DFT results

Formula & Symmetry & Case & Theory & Remark & Result \\
\hline
PbCaLi$_{4}$P$_{2}$H$_{2}$ & C2/m & 2/2 superlattice & r2SCAN & - & density 3.606 g/cm³; mean distance to the nearest neighbour 2.133 Å; lattice constant a 10.77 Å; lattice constant b 3.958 Å; lattice constant c 14.65 Å; β of the conventional cell 91.05 ° \\
CuGa2AsS2 & I-4m2 & electrons & r2SCAN with spin–orbit coupling & The undoped crystal's own electrons and holes change the coefficient by 10 μV/K or more up to 10¹⁸ per cm³ at 600 K and up to 10¹⁹ at 900 K, and the second set's often at heavier doping and lower temperature too. Those values hang on the gap, and on giving electrons and holes the same relaxation time. r2SCAN usually makes a gap too narrow. HSE06 gives these bands a gap of 1.14 eV & Seebeck coefficient at 600 K (doping 1e+18 per cm³) -275 μV/K; Seebeck coefficient at 600 K (doping 1e+19 per cm³) -154 μV/K; Seebeck coefficient at 600 K (doping 1e+20 per cm³) -63 μV/K \\